Computed values

Formula & Space group & Case & Functional & Remark & Surface energy σ [J/m^2] & experiment \\
\hline
(102) Hf5Si4 surface & P41212 & - & DFT-r2SCAN & - & 2.17 & - \\
InSn2As & Pmmn & (110) surface & r2SCAN+rVV10 & - & 0.74 & - \\
Pb2CrF7 & P21/c & (011) surface, ending in F over F, F, Cr, F, Pb and F & r2SCAN+U & - & 0.44 & - \\
ScInS2 & R-3m & (11-20) surface, 7.4 Å film & PET-OMAD-S (machine-learned potential) & - & 0.64 & - \\
(0001) NaS4Sc3 surface & R-3m & - & DFT-r2SCAN & - & 0.68 & - \\
(21-31) AlO6Sc3 surface & R-3 & - & DFT-r2SCAN & - & 1.50 & - \\
HgNiMn2O6 & C2/m & (101) surface & r2SCAN+U & - & 0.83 & - \\
(111) AlLu2Ru surface & Fm-3m & - & DFT-r2SCAN & - & 1.42 & - \\
(310) HgSnTe4Tl2 surface & I-42m & - & r2SCAN+rVV10 & - & 0.38 & - \\
(010) Ni3Pd surface & C2/m & slab thickness = 3.9 Å & PET-OMat-S (machine-learned potential) & - & 2.01 & - \\
NbSiO4 & I41/amd & (100) surface & DFT-r2SCAN & - & 0.85 & - \\
(120) PtS surface & P42/m & - & r2SCAN+rVV10 & may be polar & 1.43 & - \\
(02-21) LaO6Ta2 surface & R32 & - & DFT-r2SCAN & - & 1.20 & - \\
(110) Mg4Se3Te surface & Pmn21 & - & r2SCAN+rVV10 & - & 0.55 & - \\
ZnTe & F-43m & (211) surface & r2SCAN+rVV10 & - & 0.61 & ZnTe (F-43m): surface energy 0.56 J/m² ((110) face, fracture energy, fracture experiments) \\
V8MoCr2 & C2/m & (112) surface & DFT-r2SCAN & - & 2.54 & - \\
(11-23) AlAuSe4Zn2 surface & R-3m & - & DFT-r2SCAN & - & 0.43 & - \\
CaZnTeS & P3m1 & (10-10) surface & DFT-r2SCAN & - & 0.40 & - \\
LiRhS2 & P-3m1 & (10-10) surface, 6.2 Å film & DFT-r2SCAN & - & 0.96 & - \\
(11-20) Bi2Li4Sr surface & R-3m & slab thickness = 4.8 Å & DFT-r2SCAN & - & 0.55 & - \\
(130) CoS5Zn4 surface & I-4 & - & DFT-r2SCAN & - & 0.78 & - \\
(100) FeGa4Ge3Ni24 surface & Pm-3m & - & DFT-r2SCAN & - & 2.21 & - \\
(10-10) PdSmZn surface & P-62m & - & DFT-r2SCAN & - & 1.23 & - \\
Mn3AuN & Pm-3m & (111) surface, ending in half a plane of N over Mn3Au & DFT-r2SCAN & - & 1.86 & - \\
(10-11) MAX-phase AlCHf2 surface & - & - & DFT-PBEsol & - & 2.27 & - \\
(101) Ba2Bi2KO7 surface & I4/mmm & - & DFT-r2SCAN & - & 0.62 & - \\
(101) NbSn2 surface & I4/mcm & slab thickness = 8.6 Å & PET-OMat-S (machine-learned potential) & - & 1.01 & - \\
PrTeCl & P4/nmm & (101) surface, ending in Te over Cl & r2SCAN+rVV10 & - & 0.72 & - \\
CdSnS2 & P63mc & (11-20) surface, 6.0 Å film & DFT (LDA) & doubtful: it includes the strain energy of another functional's geometry & 0.45 & - \\
(11-21) GeHfMn surface & P-62m & - & DFT-r2SCAN & - & 1.79 & - \\
(11-23) N2Ti3 surface & R-3c & - & DFT-r2SCAN & - & 2.24 & - \\
Rb2CuSbSe4 & I-4 & (101) surface & DFT-r2SCAN & - & 0.22 & - \\